DFT results

With r2SCAN, we obtain for Al5 Mn1 Ni6 [No. 65] a net moment of 0.00 μB/formula unit.
Calculations on Li2 Mn2 O7 Si2 [No. 40] with r²SCAN+U+rVV10 yield a magnetic moment per formula unit of 0.00 μB.
With r2SCAN, we obtain for Ag1 Ga1 Pt2 [No. 123] a net magnetisation per formula unit of 0.00 μB.
With r2SCAN, we obtain for V3NiB5 [Cmcm] a net magnetic moment of 0.00 μB per formula unit.
With WC, we obtain for LaCoPb [P4/nmm] (remark: another spin order may be lower) a net magnetic moment of 0.85 μB per formula unit.
Calculations on MnFeGa [I4mm] with r2SCAN yield a total magnetic moment of 5.96 μB per formula unit.
With PBEsol, we obtain for Fe3SbO7 [R3m] (remark: another spin order may be lower) a total magnetic moment of 14.7 μB per formula unit.
Calculations on Co15 Mn1 [No. 221] with PBEsol (remark: another spin order may be lower) yield a magnetic moment of 28.85 μB/formula unit.
With r²SCAN+rVV10, we obtain for Ca3 Mn1 O6 Zn1 [No. 167] a magnetic moment per formula unit of 0.00 μB.
Calculations on Co2NiFe3 [C2/m] with PBEsol+SOC (remark: another spin order may be lower) yield a total magnetic moment of 11.70 μB per formula unit.
Calculations on Li4 Mo1 Ni1 O6 [No. 5] with PBE yield a total magnetic moment per formula unit of 2.00 μB.
With r2SCAN, we obtain for In1 Nb3 O6 [No. 1] a total magnetic moment per formula unit of 0.00 μB.
Calculations on B1 Ru1 [No. 109] with r2SCAN yield a net moment per formula unit of 0.00 μB.
With HSE06, we obtain for Al1 Ni2 Tm2 [No. 71] (remark: another spin order may be lower) a total spin moment of 4.01 μB per formula unit.
With r²SCAN+rVV10, we obtain for Sb(BF4)F4 [Cmcm] a magnetic moment of 0.00 μB/formula unit.
With r2SCAN, we obtain for V3O4 [P2/c] a total magnetic moment of 0.00 μB per formula unit.